We ran SCAN+rVV10 on In2Al6As7Sb (P3m1) and found that its unit cell volume is 394.8 Å³, its number of formula units Z is 1 and its volume per atom is 24.68 Å³.